Computed values

- tetragonal La5RuS4 in I4/m, No. 87: r2SCAN meta-GGA volume of the unit cell (Z = 2) 522.0 Å³, volume per atom 26.10 Å³
- tetragonal PbZnSTe in P4/mmm, No. 123: PET-MAD-S 1.6 (machine-learned potential) volume of the unit cell (Z = 1) 103.6 Å³, volume per atom 25.90 Å³
- tetragonal YSb2O4Cl in P4/mmm, No. 123: DFT (PBEsol) volume of the unit cell 121.4 Å³, number of formula units Z 1
- orthorhombic ScSn2TaO6 in Amm2, No. 38: TPSS volume of the unit cell (20 atoms) 277.4 Å³